Computed values

Compound	Space group	Case	Functional	Remark	Result
ScZrZn2	#63	-	r2SCAN meta-GGA	-	mean Bader basin volume V_Bader of Sc 12.0 Å3; mean Bader basin volume V_Bader of Zr 17.5 Å3; mean Bader basin volume V_Bader of Zn 22.0 Å3
BaFeN2	Cmce	(010) surface, ending in Ba over 2 N, from the bulk band edges	r2SCAN meta-GGA	The ionisation energy lies outside the usual range, so it may be wrong	surface ionisation energy 1.12 eV
Ba2YTaO6	#12	-	HSE06+BSE	-	E_b (lowest direct exciton) 0.782 eV; n at 589 nm including e–h interaction 2.132
Cs2UCl2F4	#12	-	r2SCAN+U	-	net magnetic moment μ 0.22 Bohr magnetons per atom